DFT results

Crystal; Symmetry; Theory; Result
strontium copper nitride SrCu2N2; P2/m; SevenNet-0 (machine-learned potential); "cell volume V 71.28 Å³; number of formula units Z 1; volume per atom 14.26 Å³"
magnesium vanadium nitride Mg2VN3; C2/c; r2SCAN meta-GGA; "cell volume V 267.1 Å³; number of atoms in the cell 24"